According to r2SCAN+rVV10, C₄H₁₀N₂S [P2₁/c] has a hole band mass in a direction inclined at 7° to [001] of 1.4 m_e, a b-axis hole mass m_h,b of 3.8 m_e and a hole effective mass at 7° from the a* axis of 4.8 m_e.

At the r²SCAN level, rubidium ditungstate (Rb₂W₂O₇) [P2₁/c] shows a m_h* along a of 0.92 m_e and a m*_h,∥c of 26 m_e.

According to r2SCAN+U, BaTm₂NiO₅ [Pnma] has a b-axis hole mass m_h,b of 0.97 m_e and a m_h* along a of 17 m_e.

According to r2SCAN+rVV10, TlIn₅Br₆ [C2/m] has a hole band mass in a direction inclined at 13° to [001] of 0.31 m_e, a hole effective mass at 13° from the a* axis of 0.32 m_e and a b-axis hole mass m_h,b of 0.33 m_e.